DFT results

TaFeSi in Pnma by DFT-r2SCAN -> volume per atom 14 A^3/atom
LiF(100)/cubic GeTe(100) heterointerface by r²SCAN+rVV10 with HSE06 band edges -> VBM of LiF relative to GeTe -5.32 eV, CBM of LiF relative to GeTe 6.25 eV
Mg2Ir3Ga2 in R-3m by DFT-r2SCAN -> D(E_F) with spin-orbit interaction 0.49 per eV per atom
(NH4)2Cu3(PO3F)4 in P21/c by DFT-HSE06 -> calculated band gap 4.2 eV
Cu2ZnSnSeS3 in P1 by DFT-r2SCAN -> total (electronic + ionic) dielectric constant 13
P2S3 in P21/c by r²SCAN+rVV10 -> calculated band gap 2.4 eV
β-Y2Si2O7 in C2/m, Pr on Y's site, in the growth that favours it most by r²SCAN with HSE06 band edges -> E_f(q = 0, E_F = E_VBM) 0.34 eV, E_f(q = -1, E_F = E_VBM) 7.05 eV
WTi3O8 in Immm, under biaxial strain of -1.2% in the (001) plane by DFT-r2SCAN -> magnetic moment 0.2 μB per atom